Computed values

Within r²SCAN, AlCo$_{2}$Hf$_{2}$ (space group Cmmm) is found to have an energy above hull of 153 meV/atom, a cohesive energy of 5.48 eV/atom, a states at Fermi level of 0.49 per eV per atom, an unenhanced Sommerfeld coefficient of 5.80 mJ/(mol K²), a density of 10.3 g/cm³ and a formation energy with spin-orbit coupling of -0.337 eV/atom.

μ-Fe$_{7}$Nb$_{6}$ was studied in PBEsol+DMFT, where its electronic heat capacity coefficient γ equals 111.28 mJ/(mol K²).

Within r²SCAN, Y$_{2}$CBi (space group P6$_{3}$/mmc) is found to have an energy above hull of 58 meV/atom, a cohesive energy of 5.27 eV/atom, a states at Fermi level of 0.27 per eV per atom, an unenhanced Sommerfeld coefficient of 2.56 mJ/(mol K²), a density of 7.26 g/cm³ and a formation energy with spin-orbit coupling of -0.725 eV/atom.

The (001) surface of rock-salt CrN (space group Fm-3m) (4.1 Å film) was studied in PBEsol+DMFT (remark: not the ground state), where its electronic heat capacity coefficient γ equals 17.846 mJ/(mol K²).

Within r²SCAN, Yb$_{5}$Ge$_{4}$ (space group Pnma) is found to have an energy above hull of 0.0 meV/atom, a cohesive energy of 3.70 eV/atom, a states at Fermi level of 2.23 per eV per atom, an unenhanced Sommerfeld coefficient of 47.25 mJ/(mol K²), a density of 8.90 g/cm³ and a formation energy with spin-orbit coupling of -0.883 eV/atom.

Within r²SCAN, CuAl with Au substituted for 3 of the 10 Cu atoms and Ga for 3 of the 10 Al atoms (remark: it fails the test of stability) is found to have a volume change on forming from the elements of -1.57 %, a heat of formation of -0.229 eV/atom and an energy above competing phases of 0.067 eV/atom.

Sn$_{3}$MnCu$_{2}$S$_{8}$ (space group R-3m) was studied in r²SCAN, where its energy above hull equals 0.0 meV/atom, its cohesive energy equals 3.74 eV/atom, its states at Fermi level equals 0.009 per eV per atom, its unenhanced Sommerfeld coefficient equals 0.3 mJ/(mol K²), its density equals 4.65 g/cm³ and its formation energy with spin-orbit coupling equals -0.567 eV/atom.

Within PBEsol+DMFT, Ti2CoPd2Si4 (space group P-3m1) (+1.6% uniaxial strain along [11-20]) is found to have an electronic heat capacity coefficient γ of 20.817 mJ/(mol K²).